{"compound": "MgAuY2", "space_group": "No. 225", "method": "SCAN+rVV10", "cell volume V [Å³]": 384.3, "number of formula units Z": 4, "volume per atom [Å³]": 24.02}
{"compound": "NbTaGe4", "space_group": "No. 3", "method": "PBEsol", "volume of the conventional unit cell [Å³]": 285.2, "number of formula units Z": 3, "volume per atom [Å³]": 15.84}
{"compound": "lithium cobalt oxide", "space_group": "No. 123", "method": "PBEsol", "volume of the conventional unit cell (Z = 1) [Å³]": 31.09}
{"compound": "La2Cu2Ag", "space_group": "Cmmm", "method": "LDA", "cell volume [Å³]": 213.4, "number of atoms in the cell": 10}
{"compound": "V2FeGe", "space_group": "P21/m", "method": "r²SCAN", "volume of the unit cell (8 atoms) [Å³]": 103.8, "volume per atom [Å³]": 12.98}
{"compound": "La2MgSiO6", "space_group": "No. 12", "method": "MS1", "volume of the conventional unit cell [Å³]": 222.7, "number of formula units Z": 2}
{"compound": "Pb2Hg3ZnS6", "space_group": "P3m1", "method": "r²SCAN", "unit cell volume [Å³]": 333.1, "number of formula units Z": 1}
{"compound": "SrHg", "space_group": "Pm-3m", "method": "PBEsol", "volume of the conventional unit cell (Z = 1) [Å³]": 60.30}
{"compound": "TiCu2S3", "space_group": "No. 12", "method": "PBEsol", "unit cell volume (Z = 4) [Å³]": 394.2, "volume per atom [Å³]": 16.42}
{"compound": "lanthanum disilicate", "space_group": "No. 12", "method": "r²SCAN", "unit cell volume (22 atoms) [Å³]": 322.8, "volume per atom [Å³]": 14.67}
{"compound": "Hg2U", "space_group": "No. 191", "method": "r²SCAN", "volume of the unit cell [Å³]": 69.60, "number of atoms in the cell": 3}
{"compound": "Ba8Sr8Ca7GdMo8O47N", "space_group": "P1", "method": "r²SCAN", "cell volume V [Å³]": 1150, "number of formula units Z": 1, "volume per atom [Å³]": 14.38}
{"compound": "MgCd3S3Se", "space_group": "No. 160", "method": "LDA", "conventional cell volume (hexagonal axes) [Å³]": 580.8, "number of formula units Z": 3, "volume per atom [Å³]": 24.20}
{"compound": "ZrTiGe2O8", "space_group": "I-4", "method": "r²SCAN", "unit cell volume (24 atoms) [Å³]": 239.3, "volume per atom [Å³]": 9.971}
{"compound": "Ba2CdGa7", "space_group": "P-4m2", "method": "PBEsol", "unit cell volume [Å³]": 225.2, "number of formula units Z": 1}
{"compound": "Pd2PtCu9", "space_group": "P4/mmm", "method": "r²SCAN", "cell volume V [Å³]": 149.0, "number of atoms in the cell": 12, "volume per atom [Å³]": 12.42}
{"compound": "AuMgF5", "space_group": "No. 15", "method": "r²SCAN", "unit cell volume [Å³]": 386.7, "number of formula units Z": 4}
{"compound": "RuLaSrBaO6", "space_group": "No. 216", "method": "PBEsol", "remark": "not the ground state", "volume of the unit cell [Å³]": 608.4, "number of atoms in the cell": 40}
{"compound": "Sn2Zr2SSe7", "space_group": "No. 8", "method": "PBE+D3(BJ)", "volume of the unit cell [Å³]": 596.2, "number of formula units Z": 2, "volume per atom [Å³]": 24.84}
{"compound": "Pb5C4Ge", "space_group": "R3m", "method": "rVV10", "cell volume V (hexagonal axes, 30 atoms) [Å³]": 666.0}
{"compound": "Al2S2Se", "space_group": "I41md", "method": "HSE06", "volume of the unit cell (Z = 4) [Å³]": 493.4}
{"compound": "InBAl3Sb5", "space_group": "No. 44", "method": "PBEsol", "unit-cell volume (Z = 2) [Å³]": 554.4, "volume per atom [Å³]": 27.72}
{"compound": "AgYSe2", "space_group": "No. 19", "method": "r²SCAN", "unit cell volume [Å³]": 398.7, "number of formula units Z": 4, "volume per atom [Å³]": 24.92}
{"compound": "W3Ta5", "space_group": "No. 123", "method": "r²SCAN", "unit-cell volume (8 atoms) [Å³]": 137.1}